Calculated properties

Compound; Symmetry; Theory; Result
TiRhCuAl; F-43m; BEEF-vdW; unit cell volume (Z = 4) 228.1 Å³
ordered InCl0.5Br0.5; R-3m; PET-OMat-S (machine-learned potential); "unit cell volume (hexagonal axes) 427.6 Å³; number of atoms in the cell 12"
IrMnP; Pnma; DFT (PBE); "cell volume V 161.9 Å³; number of atoms in the cell 12"
CdCsAs; P4/nmm; DFT (PBEsol); "volume of the conventional unit cell 183.4 Å³; number of atoms in the cell 6"
Zn2LaGeN; Cmcm; optPBE-vdW; unit-cell volume (Z = 4) 349.3 Å³
Zn4Ag2Sc8MgLi; P2/m; PET-OMat-S (machine-learned potential); "volume of the conventional unit cell 318.6 Å³; number of formula units Z 1; volume per atom 19.91 Å³"
Au2ScGd; Fm-3m; r2SCAN meta-GGA; "unit cell volume 346.4 Å³; number of formula units Z 4"
In2ScYN4; P4mm; PET-OMat-S+D3(BJ) (machine-learned potential); volume of the unit cell (8 atoms) 102.6 Å³
PdTi; P4/nmm; r2SCAN meta-GGA; "volume of the conventional unit cell 62.80 Å³; number of atoms in the cell 4; volume per atom 15.70 Å³"
beryllium arsenide; I-42d; r²SCAN+rVV10; "cell volume 293.2 Å³; number of formula units Z 4"
VLaN2; P4/mmm; DFT (PBE); conventional cell volume (Z = 1) 55.04 Å³
Ag2Sr3I8; C2/m; r²SCAN+rVV10; "cell volume V 1079 Å³; number of atoms in the cell 26"
KTlPb2Cl6; R3; DFT (PBEsol); unit-cell volume (hexagonal axes, 30 atoms) 978.7 Å³
TaNb2WGe4; R3m; DFT (PBE); "unit cell volume (hexagonal axes) 431.1 Å³; number of atoms in the cell 24"
colquiriite-type GaSrLiF6; -; DFT (PBE); "cell volume 249.3 Å³; number of formula units Z 2"
AuYRb2Cl6; Fm-3m; DFT (PBE); "unit-cell volume 1245 Å³; number of formula units Z 4; volume per atom 31.13 Å³"